orthorhombic MnCo5 (Cmmm) was studied in r2SCAN, where its elastic constant (C44) equals 64.1 GPa, its elastic constant (C55) equals 150 GPa and its elastic constant (C66) equals 151 GPa.
Within r2SCAN+U, rhombohedral ZnWF6 (R-3) (remark: elastically unstable) is found to have an elastic constant (C11) of 11.8 GPa, an elastic constant (C12) of 27.8 GPa, an elastic constant (C13) of 27.8 GPa, an elastic constant (C33) of 88.9 GPa, an elastic constant (C44) of 31.6 GPa and an elastic constant (C14) of -11.0 GPa.
orthorhombic TiRhPtCu (Pmmm) was studied in r2SCAN, where its elastic constant (C11) equals 314 GPa, its elastic constant (C12) equals 187 GPa, its elastic constant (C13) equals 180 GPa, its elastic constant (C22) equals 324 GPa, its elastic constant (C23) equals 161 GPa and its elastic constant (C33) equals 330 GPa.
rhombohedral Pd2PtSn4 (R-3m) was studied in r2SCAN, where its elastic constant (C11) equals 150 GPa, its elastic constant (C12) equals 102 GPa, its elastic constant (C13) equals 71.8 GPa, its elastic constant (C33) equals 187 GPa, its elastic constant (C44) equals 40.4 GPa and its elastic constant (C14) equals 1.7 GPa.